Computed values

At the DFT-r2SCAN level, Hg2Cd3Se4Te (Imm2) shows a volume of the conventional unit cell of 608.4 Å³ and a number of atoms in the cell of 20.
At the r2SCAN+U level, YbVO3 (P-1) shows a unit cell volume of 219.0 Å³, a number of formula units Z of 4 and a volume per atom of 10.95 Å³.
At the DFT-PBEsol level, cubic barium zirconate (Pm-3m) shows a conventional cell volume of 73.05 Å³ and a number of atoms in the cell of 5.
At the DFT-r2SCAN level, Cr6O (P-31m) shows a unit-cell volume (7 atoms) of 75.08 Å³.
According to DFT-PBEsol, InGa4Sb5 (Cm) has a conventional cell volume of 596.7 Å³, a number of formula units Z of 2 and a volume per atom of 29.83 Å³.
At the PET-OMAD-S (machine-learned potential) level, CsHgZn3As3 (Pmm2) shows a unit cell volume (Z = 1) of 189.6 Å³.
At the PET-OMAD-S (machine-learned potential) level, MgCd2S3 (Imm2) shows a unit-cell volume of 287.5 Å³ and a number of atoms in the cell of 12.
At the PET-MAD-S 1.6 (machine-learned potential) level, Sn3Ge4Si3 (Cm) shows a cell volume V of 509.4 Å³ and a number of atoms in the cell of 20.
According to PET-OMat-S (machine-learned potential), SrBeSbH (P3m1) has a volume of the conventional unit cell of 77.00 Å³, a number of formula units Z of 1 and a volume per atom of 19.25 Å³.
At the SCAN level, rhombohedral bismuth(III) selenide shows a unit cell volume (hexagonal axes, 15 atoms) of 446.1 Å³ and a volume per atom of 29.74 Å³.
According to DFT-PBEsol, ZnHgB4C2Si2 (Pm) has a cell volume of 129.1 Å³ and a number of atoms in the cell of 10.
According to DFT-r2SCAN, ScCr6Ge6 (scandium chromium germanide) (Amm2) has a cell volume of 395.5 Å³, a number of atoms in the cell of 26 and a volume per atom of 15.21 Å³.
At the DFT-r2SCAN level, Eu2ZnTiO6 (europium zinc titanium oxide) (R3) shows a volume of the unit cell (hexagonal axes) of 361.5 Å³, a number of atoms in the cell of 30 and a volume per atom of 12.05 Å³.
At the DFT-PBEsol level, SiPb (Iba2) shows a unit cell volume (16 atoms) of 425.2 Å³.
At the optB88-vdW level, bcc iron shows a volume of the unit cell (2 atoms) of 22.42 Å³.
At the SevenNet-0 (machine-learned potential) level, BaNiSe2O8 (R-3) shows a unit cell volume (hexagonal axes) of 515.5 Å³ and a number of atoms in the cell of 36.